DFT results

formula; symmetry; functional; remark; result
BaRh₃Si₂; No. 74; DFT (r2SCAN); -; "unit cell volume (24 atoms) 411.1 Å³; volume per atom 17.13 Å³"
N₂TaW; No. 26; PET-OMAD-S (machine-learned potential); -; "unit cell volume (8 atoms) 96.92 Å³; volume per atom 12.11 Å³"
NaGaSi; P63/mmc; SevenNet-0 (machine-learned potential); -; unit cell volume (Z = 2) 140.7 Å³
Hg2Al; P21/m; DFT (r2SCAN); doubtful: it relaxed to a cell whose proportions differ from the given one's by over 8%; "unit cell volume (6 atoms) 134.3 Å³; volume per atom 22.38 Å³"
BN; F-43m; rSCAN; -; "unit cell volume 46.85 Å³; number of formula units Z 4"
TbNi2CuSi6; Cmcm; DFT (r2SCAN); -; "unit cell volume 578.8 Å³; number of formula units Z 4"
IPtSr₂; No. 11; DFT (r2SCAN); -; unit cell volume (8 atoms) 263.6 Å³
Cu₃Mg₂O₆Sb; No. 12; DFT (r2SCAN); -; "unit cell volume 284.4 Å³; number of atoms in the cell 24"
HgMoNb₂Ti; No. 107; r2SCAN+rVV10; -; unit cell volume (Z = 2) 175.4 Å³
Mg₂MnO₄V; No. 10; r2SCAN+U; -; "unit cell volume 79.12 Å³; number of formula units Z 1; volume per atom 9.890 Å³"
In₃NiO₆; No. 2; r2SCAN+U; -; "unit cell volume (Z = 6) 720.0 Å³; volume per atom 12.00 Å³"
pyroxene Ge₂MnO₆Sr; -; hybrid DFT (HSE06); -; "unit cell volume 526.0 Å³; number of atoms in the cell 40; volume per atom 13.15 Å³"
InAl3P3As; Pm; MS2; -; "unit cell volume 178.2 Å³; number of formula units Z 1"
GeMn₃; No. 194; DFT (r2SCAN); doubtful; "unit cell volume 113.2 Å³; number of formula units Z 2"
C₃Ge₁₂Sn; No. 6; GFN1-xTB (tight binding); -; "unit cell volume 321.7 Å³; number of atoms in the cell 16"
Al3B; P2/m; DFT (r2SCAN); -; "unit cell volume 1099 Å³; number of atoms in the cell 80; volume per atom 13.74 Å³"